zinc-blende boron monoarsenide, molybdenum diffusing interstitially, q = 0 by HSE (remark: In r2SCAN the search met a form with two or more host atoms on other elements' sites, 2.7 eV under the path's top; r2SCAN's value in the smaller cell, where this and the later corrections are taken, differs from the larger cell's by 0.26 eV; this method missed its lab check) → migration barrier (in all three dimensions) 3.69 eV
cubic Rh$_{3}$CaC (No. 221), (111) slab by r²SCAN → work function 4.0 eV
monoclinic KNiAl$_{2}$(PO$_{4}$)$_{3}$·2H$_{2}$O (No. 15) by r²SCAN+U → other spins edge below the valence band top 0.08 eV, other spins edge above the conduction band bottom 0.84 eV
Mg3HgS4 (P-43m) by r²SCAN → powder d 6.58 pm/V, largest d with pump and harmonic polarised alike 8.99 pm/V, refractive index 2.15, Miller ratio 0.139 pm/V
CuSiO3 (Pmc21) by r²SCAN+U → shear modulus 43 GPa, Young's modulus 97 GPa
trigonal Fe$_{5}$Si (No. 164) by r²SCAN → net moment 2.1 μB per atom
vacancy-ordered double perovskite cesium hexaiodoplatinate(IV), electrons as charge carriers by HSE06 with spin–orbit coupling → Seebeck coefficient at 300 K (doping 1e+18 per cm³) -460 μV/K, Seebeck coefficient at 300 K (doping 1e+19 per cm³) -266 μV/K, Seebeck coefficient at 300 K (doping 1e+20 per cm³) -102 μV/K, Seebeck coefficient at 300 K (doping 1e+21 per cm³) -23 μV/K
orthorhombic SnBaRb$_{2}$Sb$_{2}$ (No. 26) by r²SCAN+rVV10 → energy above hull 21 meV/atom, cohesive energy 2.89 eV/atom, density 4.71 g/cm³, formation energy with spin-orbit coupling -0.732 eV/atom
monoclinic ScYO$_{4}$ (No. 8), (001) plane strained biaxially by -0.5% by HSE → calculated band gap 5.4 eV
hexagonal elemental nitrogen (N) (No. 194), under 1 GPa by HSE06+BSE → binding energy of the lowest direct exciton 5.482 eV, energy of the lowest bright exciton 7.320 eV, onset of strong absorption (10 per μm) 7.163 eV, reflectance at 589 nm 3.222 %, refractive index at 589 nm 1.438 [measured: N2 (solid) at ambient pressure: refractive index = 1.22 (4 K)]
monoclinic ScMnMgS$_{4}$ (No. 15) by r²SCAN → elastic constant (C11) 93.5 GPa, elastic constant (C12) 66.2 GPa, elastic constant (C13) 58.2 GPa, elastic constant (C22) 93.5 GPa, elastic constant (C23) 59.9 GPa, elastic constant (C33) 93.5 GPa
amorphous Se$_{0.43}$Te$_{0.31}$Ge$_{0.26}$ by r²SCAN (remark: a learned potential made the glass) → static dielectric constant 11.717
monoclinic NbYCa$_{2}$O$_{6}$ (No. 7) by r²SCAN → electron mass (at 15° from the normal to the ab plane) 2.4 m_e, electron mass (along b) 4.3 m_e, electron mass (at 15° from a) 5.5 m_e
triclinic FrAmSe$_{2}$O$_{8}$ (No. 2) by r²SCAN → energy above hull 0.0 meV/atom, density 5.12 g/cm³, formation energy with spin-orbit coupling -1.542 eV/atom
orthorhombic MoNbZr (No. 74) by r²SCAN → interband ε2 (3 eV) 20, interband ε2 (5 eV) 13
TlCu3O2 (P2) by r²SCAN → shortest distance from Tl to its first shell of neighbours 2.639 Å, longest distance from Tl to its first shell of neighbours 2.749 Å
monoclinic diamminedichloronickel(II) (Ni(NH$_{3}$)$_{2}$Cl$_{2}$) (No. 12) by r²SCAN+U+rVV10 → magnon bandwidth 17 meV
Mg4Ag (I4/mmm) by r²SCAN → interband ε2 (3 eV) 2.9, interband ε2 (5 eV) 0.82
triclinic SrLiP$_{3}$O$_{9}$ (No. 2) by r²SCAN → electrons per atom (filled shells, P 3p) 1.1, band centre from the valence band top (filled shells, P 3p) -5.38 eV, electrons per atom (filled shells, O 2p) 5.0, band centre from the valence band top (filled shells, O 2p) -2.60 eV
monoclinic CaLiI$_{3}$ (No. 11) by r²SCAN+rVV10 shifted to the HSE06 gap → refractive index at long wavelengths 1.88, electronic permittivity 3.55, refractive index at 589 nm 1.93, birefringence at long wavelengths 0.017, birefringence at 589 nm 0.020, Abbe number 26
triclinic V$_{2}$Bi$_{4}$O$_{11}$ (No. 2), substitutional europium on the bismuth site, 2i site at (0.25, 0.47, 0.66), under the growth conditions most favorable for the defect by r²SCAN with HSE06 band edges → formation energy with Fermi level at valence band top (charge 0) 0.21 eV, formation energy with Fermi level at valence band top (charge -1) 2.43 eV
δ-gallium monoselenide (No. 186), substitutional chlorine on the selenium site, 2a (0, 0, 0.36) by r²SCAN+rVV10 with HSE06 band edges → zero phonon line (hole capture at charge 0) 1.13 eV, relaxation energy (hole capture at charge 0) 0.68 eV, mean phonon energy (hole capture at charge 0) 14 meV, lower bound on the Huang Rhys factor (hole capture at charge 0) 47.1, classical barrier to nonradiative capture (hole capture at charge 0) 0.08 eV, emission peak if radiative (hole capture at charge 0) 0.46 eV
monoclinic ordered FeTe$_{1.5}$Se$_{0.5}$ (No. 6) by r²SCAN → bulk over shear modulus 1.59, longitudinal sound speed 3.67 km/s, transverse sound speed 2.14 km/s, mean sound speed 2.38 km/s, Debye temperature 246 K, minimum lattice thermal conductivity 0.54 W/(m K)
tetragonal Ni$_{3}$PdFe$_{5}$Mn (No. 99) by SOGGA → density of states within about 0.4 eV of the Fermi level 0.976 states/eV per atom, spin polarisation near the Fermi level -35.28 %, largest spin moment on one atom 2.988 μB